According to r2SCAN meta-GGA, the Mn 2p core level of gamma-MnO₂ [#12] (reference: ferromagnetic MnP, in space group 62) has an initial-state BE shift of 1.04 eV.
According to r2SCAN meta-GGA, the La 3d core level of ZrCuSiAs-type LaZnAsO (reference: fcc lanthanum, in space group 225) has an initial-state BE shift of -1.16 eV.